1. InAl2P3 (Cc, #9): HSE06 cell volume (Z = 4) 529.2 Å³, volume per atom 22.05 Å³
2. BaPr2NiO5 (Immm, #71): r2SCAN+U+rVV10 unit cell volume 270.0 Å³, number of atoms in the cell 18
3. NiGe(BO3)2 (R-3, #148): r2SCAN+U cell volume V (hexagonal axes, Z = 3) 257.4 Å³, volume per atom 8.580 Å³
4. Sc2CuAs2 (P6_3/mmc, #194): r2SCAN cell volume 181.6 Å³, number of formula units Z 2, volume per atom 18.16 Å³
5. In2S2Se (R-3m, #166): r2SCAN+D3(BJ) cell volume (hexagonal axes, Z = 3) 349.8 Å³
6. Zr3Ru3Ir3AlIn2 (Imm2, #44): PBEsol cell volume V (Z = 2) 387.4 Å³
7. Ta3Fe (Fm-3m, #225): EAM (force field) volume of the conventional unit cell (Z = 4) 252.4 Å³, volume per atom 15.77 Å³
8. Sc4Ni2GaGe4 (C2/m): r2SCAN volume of the unit cell 367.5 Å³, number of atoms in the cell 22, volume per atom 16.71 Å³
9. bcc V: WC cell volume (2 atoms) 25.95 Å³
10. Hf2TaSnS8 (P3m1, #156): rVV10 unit cell volume (12 atoms) 266.7 Å³
11. Cd2HgSeTe2 (Cm): HSE12s unit-cell volume (Z = 2) 397.2 Å³
12. LaOs2GeSi (P4/nmm): r2SCAN+rVV10 unit cell volume (Z = 2) 181.7 Å³, volume per atom 18.17 Å³